SevenNet-0 (machine-learned potential) run on La2NiTi3O10 [I-4m2] finished: volume of the unit cell = 399.1 Å³, number of atoms in the cell = 32